tetragonal Nb4Ir5In intermetallic (P4/mmm)
functional: DFT (r2SCAN)
E_hull: 42 meV atom⁻¹
cohesive energy of the solid: 6.89 eV/atom
total DOS at the Fermi energy: 0.70 per eV per atom
unrenormalized Sommerfeld coefficient γ0: 16.4 mJ/(mol K²)
ρ_calc: 14.98 g cm⁻³
formation energy per atom including spin-orbit coupling: -0.508 eV/atom

Pd15ZnBi4 (P4/mmm)
functional: DFT (r2SCAN)
E_hull: 10 meV atom⁻¹
cohesive energy of the solid: 3.86 eV/atom
total DOS at the Fermi energy: 0.44 per eV per atom
unrenormalized Sommerfeld coefficient γ0: 20.6 mJ/(mol K²)
ρ_calc: 12.42 g cm⁻³
formation energy per atom including spin-orbit coupling: -0.213 eV/atom

In5Bi3 (I4/mcm)
functional: r²SCAN+rVV10
E_hull: 54 meV atom⁻¹
cohesive energy of the solid: 2.58 eV/atom
total DOS at the Fermi energy: 0.49 per eV per atom
unrenormalized Sommerfeld coefficient γ0: 9.20 mJ/(mol K²)
ρ_calc: 8.85 g cm⁻³
formation energy per atom including spin-orbit coupling: 0.007 eV/atom

monoclinic Ti4Cr2C3As3 (C2/c)
functional: DFT (r2SCAN)
E_hull: 92 meV atom⁻¹
cohesive energy of the solid: 5.48 eV/atom
total DOS at the Fermi energy: 0.51 per eV per atom
unrenormalized Sommerfeld coefficient γ0: 14.4 mJ/(mol K²)
ρ_calc: 6.05 g cm⁻³

monoclinic CaLaPtGe2 (calcium lanthanum platinum germanide) (C2/m)
functional: DFT (r2SCAN)
E_hull: 0.0 meV atom⁻¹
cohesive energy of the solid: 4.92 eV/atom
total DOS at the Fermi energy: 0.43 per eV per atom
unrenormalized Sommerfeld coefficient γ0: 5.10 mJ/(mol K²)
ρ_calc: 7.27 g cm⁻³
formation energy per atom including spin-orbit coupling: -1.022 eV/atom

tetragonal Ba2MgIn3Sn4 intermetallic (P-4m2)
functional: DFT (r2SCAN)
E_hull: 33 meV atom⁻¹
cohesive energy of the solid: 3.06 eV/atom
total DOS at the Fermi energy: 0.28 per eV per atom
unrenormalized Sommerfeld coefficient γ0: 6.6 mJ/(mol K²)
ρ_calc: 5.95 g cm⁻³
formation energy per atom including spin-orbit coupling: -0.463 eV/atom

YPd2Al4 (Pnma)
functional: DFT (r2SCAN)
E_hull: 45 meV atom⁻¹
cohesive energy of the solid: 4.59 eV/atom
total DOS at the Fermi energy: 0.35 per eV per atom
unrenormalized Sommerfeld coefficient γ0: 5.81 mJ/(mol K²)
ρ_calc: 5.62 g cm⁻³

orthorhombic Ba3Pd2Sn2 intermetallic (Pbcm)
functional: DFT (r2SCAN)
E_hull: 20 meV atom⁻¹
cohesive energy of the solid: 3.75 eV/atom
total DOS at the Fermi energy: 0.41 per eV per atom
unrenormalized Sommerfeld coefficient γ0: 6.79 mJ/(mol K²)
ρ_calc: 6.58 g cm⁻³
formation energy per atom including spin-orbit coupling: -0.772 eV/atom

hexagonal Sc3AuGa5 intermetallic (P-62m)
functional: DFT (r2SCAN)
E_hull: 7 meV atom⁻¹
cohesive energy of the solid: 3.99 eV/atom
total DOS at the Fermi energy: 0.33 per eV per atom
unrenormalized Sommerfeld coefficient γ0: 7.02 mJ/(mol K²)
ρ_calc: 7.08 g cm⁻³
formation energy per atom including spin-orbit coupling: -0.700 eV/atom

Ti6AlGe3 (Cmcm)
functional: DFT (r2SCAN)
E_hull: 84 meV atom⁻¹
cohesive energy of the solid: 4.94 eV/atom
total DOS at the Fermi energy: 0.72 per eV per atom
unrenormalized Sommerfeld coefficient γ0: 17.0 mJ/(mol K²)
ρ_calc: 5.45 g cm⁻³

monoclinic Ag2Pt3Se8 (silver platinum selenide) (C2/m)
functional: DFT (r2SCAN)
E_hull: 87 meV atom⁻¹
cohesive energy of the solid: 3.57 eV/atom
total DOS at the Fermi energy: 0.44 per eV per atom
unrenormalized Sommerfeld coefficient γ0: 13.4 mJ/(mol K²)
ρ_calc: 7.99 g cm⁻³
formation energy per atom including spin-orbit coupling: -0.261 eV/atom

monoclinic Ni2FeTe6 (nickel iron telluride) (C2/m)
functional: r²SCAN+rVV10
E_hull: 31 meV atom⁻¹
cohesive energy of the solid: 3.47 eV/atom
total DOS at the Fermi energy: 0.43 per eV per atom
unrenormalized Sommerfeld coefficient γ0: 9.09 mJ/(mol K²)
ρ_calc: 7.52 g cm⁻³
formation energy per atom including spin-orbit coupling: -0.167 eV/atom

orthorhombic TiVIr2 intermetallic (Amm2)
functional: DFT (r2SCAN)
E_hull: 10 meV atom⁻¹
cohesive energy of the solid: 6.68 eV/atom
total DOS at the Fermi energy: 0.47 per eV per atom
unrenormalized Sommerfeld coefficient γ0: 4.40 mJ/(mol K²)
ρ_calc: 14.06 g cm⁻³
formation energy per atom including spin-orbit coupling: -0.778 eV/atom

tetragonal La2Cu2Al intermetallic (P4/mbm)
functional: DFT (r2SCAN)
E_hull: 45 meV atom⁻¹
cohesive energy of the solid: 4.11 eV/atom
total DOS at the Fermi energy: 0.68 per eV per atom
unrenormalized Sommerfeld coefficient γ0: 8.00 mJ/(mol K²)
ρ_calc: 6.18 g cm⁻³

monoclinic VMoRh3 intermetallic (C2/c)
functional: DFT (r2SCAN)
E_hull: 75 meV atom⁻¹
cohesive energy of the solid: 5.59 eV/atom
total DOS at the Fermi energy: 0.94 per eV per atom
unrenormalized Sommerfeld coefficient γ0: 11.10 mJ/(mol K²)
ρ_calc: 10.83 g cm⁻³

monoclinic Mg2PtGa6 intermetallic (C2/m)
functional: DFT (r2SCAN)
E_hull: 85 meV atom⁻¹
cohesive energy of the solid: 3.15 eV/atom
total DOS at the Fermi energy: 0.31 per eV per atom
unrenormalized Sommerfeld coefficient γ0: 6.57 mJ/(mol K²)
ρ_calc: 6.99 g cm⁻³
formation energy per atom including spin-orbit coupling: -0.246 eV/atom

Sc3Re2Si4 (C2/c)
functional: DFT (r2SCAN)
E_hull: 0.0 meV atom⁻¹
cohesive energy of the solid: 5.85 eV/atom
total DOS at the Fermi energy: 0.43 per eV per atom
unrenormalized Sommerfeld coefficient γ0: 9.18 mJ/(mol K²)
ρ_calc: 7.06 g cm⁻³
formation energy per atom including spin-orbit coupling: -0.741 eV/atom

AgPdTe2 (Pmma)
functional: DFT (r2SCAN)
E_hull: 64 meV atom⁻¹
cohesive energy of the solid: 3.07 eV/atom
total DOS at the Fermi energy: 0.48 per eV per atom
unrenormalized Sommerfeld coefficient γ0: 4.52 mJ/(mol K²)
ρ_calc: 8.30 g cm⁻³
formation energy per atom including spin-orbit coupling: -0.189 eV/atom

ScHfCu6 (Pmm2)
functional: DFT (r2SCAN)
E_hull: 33 meV atom⁻¹
cohesive energy of the solid: 4.39 eV/atom
total DOS at the Fermi energy: 0.43 per eV per atom
unrenormalized Sommerfeld coefficient γ0: 8.16 mJ/(mol K²)
ρ_calc: 9.05 g cm⁻³
formation energy per atom including spin-orbit coupling: -0.168 eV/atom

monoclinic In3Sn4Te8 (indium tin telluride) (C2/m)
functional: r²SCAN+rVV10
E_hull: 45 meV atom⁻¹
cohesive energy of the solid: 3.09 eV/atom
total DOS at the Fermi energy: 0.35 per eV per atom
unrenormalized Sommerfeld coefficient γ0: 12.6 mJ/(mol K²)
ρ_calc: 6.53 g cm⁻³
formation energy per atom including spin-orbit coupling: -0.298 eV/atom

MoFeRhPt (I-4m2)
functional: DFT (r2SCAN)
E_hull: 43 meV atom⁻¹
cohesive energy of the solid: 5.60 eV/atom
total DOS at the Fermi energy: 0.53 per eV per atom
unrenormalized Sommerfeld coefficient γ0: 4.96 mJ/(mol K²)
ρ_calc: 13.22 g cm⁻³
formation energy per atom including spin-orbit coupling: -0.246 eV/atom

Ca3Ag2Ge4 (C2/m)
functional: DFT (r2SCAN)
E_hull: 42 meV atom⁻¹
cohesive energy of the solid: 3.56 eV/atom
total DOS at the Fermi energy: 0.38 per eV per atom
unrenormalized Sommerfeld coefficient γ0: 8.01 mJ/(mol K²)
ρ_calc: 5.22 g cm⁻³

monoclinic Sc6As2TeS3 (C2/m)
functional: DFT (r2SCAN)
E_hull: 54 meV atom⁻¹
cohesive energy of the solid: 5.22 eV/atom
total DOS at the Fermi energy: 0.39 per eV per atom
unrenormalized Sommerfeld coefficient γ0: 11.2 mJ/(mol K²)
ρ_calc: 4.48 g cm⁻³
formation energy per atom including spin-orbit coupling: -1.794 eV/atom

monoclinic Ag4SF4 (C2/m)
functional: DFT (r2SCAN)
E_hull: 65 meV atom⁻¹
cohesive energy of the solid: 3.00 eV/atom
total DOS at the Fermi energy: 0.44 per eV per atom
unrenormalized Sommerfeld coefficient γ0: 9.36 mJ/(mol K²)
ρ_calc: 6.21 g cm⁻³

cubic PdAu2Bi intermetallic (F-43m)
functional: DFT (r2SCAN)
E_hull: 122 meV atom⁻¹
cohesive energy of the solid: 3.33 eV/atom
total DOS at the Fermi energy: 0.24 per eV per atom
unrenormalized Sommerfeld coefficient γ0: 2.32 mJ/(mol K²)
ρ_calc: 15.21 g cm⁻³
formation energy per atom including spin-orbit coupling: 0.040 eV/atom

orthorhombic Sr3Pd2Sn2 intermetallic (Pbcm)
functional: DFT (r2SCAN)
E_hull: 0.0 meV atom⁻¹
cohesive energy of the solid: 3.68 eV/atom
total DOS at the Fermi energy: 0.36 per eV per atom
unrenormalized Sommerfeld coefficient γ0: 5.88 mJ/(mol K²)
ρ_calc: 6.04 g cm⁻³
formation energy per atom including spin-orbit coupling: -0.809 eV/atom

MgTiPtZn (F-43m)
functional: DFT (r2SCAN)
E_hull: 27 meV atom⁻¹
cohesive energy of the solid: 4.02 eV/atom
total DOS at the Fermi energy: 0.48 per eV per atom
unrenormalized Sommerfeld coefficient γ0: 4.56 mJ/(mol K²)
ρ_calc: 8.90 g cm⁻³
formation energy per atom including spin-orbit coupling: -0.625 eV/atom

tetragonal CrMn2Rh9 intermetallic (P4/mmm)
functional: DFT (r2SCAN)
E_hull: 5 meV atom⁻¹
cohesive energy of the solid: 5.11 eV/atom
total DOS at the Fermi energy: 0.91 per eV per atom
unrenormalized Sommerfeld coefficient γ0: 25.7 mJ/(mol K²)
ρ_calc: 11.03 g cm⁻³

La6Pd5Ag (Immm)
functional: DFT (r2SCAN)
E_hull: 69 meV atom⁻¹
cohesive energy of the solid: 4.59 eV/atom
total DOS at the Fermi energy: 0.85 per eV per atom
unrenormalized Sommerfeld coefficient γ0: 24.0 mJ/(mol K²)
ρ_calc: 8.12 g cm⁻³

orthorhombic VMoNi6 intermetallic (Pmm2)
functional: DFT (r2SCAN)
E_hull: 5 meV atom⁻¹
cohesive energy of the solid: 4.91 eV/atom
total DOS at the Fermi energy: 0.75 per eV per atom
unrenormalized Sommerfeld coefficient γ0: 14.08 mJ/(mol K²)
ρ_calc: 9.24 g cm⁻³

tetragonal Ca2ZnAl intermetallic (P4/mmm)
functional: DFT (r2SCAN)
E_hull: 65 meV atom⁻¹
cohesive energy of the solid: 2.53 eV/atom
total DOS at the Fermi energy: 0.53 per eV per atom
unrenormalized Sommerfeld coefficient γ0: 5.04 mJ/(mol K²)
ρ_calc: 2.86 g cm⁻³

tetragonal Ni2Rh4GaAl intermetallic (P4/mmm)
functional: DFT (r2SCAN)
E_hull: 10 meV atom⁻¹
cohesive energy of the solid: 5.18 eV/atom
total DOS at the Fermi energy: 0.84 per eV per atom
unrenormalized Sommerfeld coefficient γ0: 15.92 mJ/(mol K²)
ρ_calc: 10.05 g cm⁻³